Simulation summary

K4CoIr3S8 (space group R-3m, no. 166)
functional: DFT-r2SCAN
ab-plane hole mass: 1.3 m₀
m_h* (∥ c): 2.1 m₀

Cr9CoB6 (space group I4/m, no. 87)
functional: r2SCAN+DMFT at 600 K with a fixed double counting, paramagnetic
energy gap from paramagnetic DMFT: 0.0 eV
effective mass enhancement from dynamical mean-field theory: 1.30
linear specific-heat coefficient γ (DMFT, per f.u.): 38.3 mJ/(mol K²)
largest DMFT instantaneous local moment m_inst along the spin quantisation axis: 1.91 Bohr magnetons
largest long-lived local moment of the paramagnet along a single axis from dynamical mean-field theory: 0.21 Bohr magnetons

Na5Ni9O16 (space group P2/m)
functional: DFT-r2SCAN
modulus of rigidity (G): 75 GPa
Young's modulus (Y): 190 GPa

A15 V3Pt (space group Pm-3n), Ta substituting for V, 1 in 24
functional: DFT-PBEsol
density of states N(E) averaged over approximately E_F ± 0.4 eV: 1.221 states/eV per atom